r²SCANh run on triclinic TlInP2Se6 [No. 2] finished: conventional cell volume (Z = 2) = 564.0 Å³
r²SCAN+rVV10 run on tetragonal Cs2HgF4 [No. 139] finished: conventional cell volume = 304.8 Å³, number of formula units Z = 2, volume per atom = 21.77 Å³
r2SCAN run on tetragonal CaPd4Ge2 [No. 136] finished: conventional cell volume (Z = 2) = 240.4 Å³, volume per atom = 17.17 Å³
r2SCAN run on SrInRuO5 [P212121] finished: conventional cell volume = 406.4 Å³, number of atoms in the cell = 32, volume per atom = 12.70 Å³
SevenNet-l3i5 (machine-learned potential) run on trigonal RbCdInCl6 [No. 149] finished: conventional cell volume = 292.0 Å³, number of formula units Z = 1
r2SCAN run on Sm4RhCu3 [Pmm2] finished: conventional cell volume (8 atoms) = 179.6 Å³
r2SCAN run on orthorhombic NbIr [No. 62] finished: conventional cell volume (8 atoms) = 133.8 Å³
SevenNet-l3i5 (machine-learned potential) run on SrCd2As2O8 [R-3] finished: conventional cell volume (hexagonal axes, 39 atoms) = 528.9 Å³
WC run on TaB [Fm-3m] finished: conventional cell volume = 95.36 Å³, number of atoms in the cell = 8
PBE+U run on orthorhombic Ba4Sc2Ni2O9 [No. 69] finished: conventional cell volume (68 atoms) = 1115 Å³, volume per atom = 16.39 Å³
r²SCAN+rVV10 run on orthorhombic BaPd3Bi [No. 74] finished: conventional cell volume = 490.2 Å³, number of atoms in the cell = 20, volume per atom = 24.51 Å³
MACE-MPA-0 (machine-learned potential) run on tetragonal V2Ru4GaSi [No. 131] finished: conventional cell volume (16 atoms) = 213.7 Å³, volume per atom = 13.36 Å³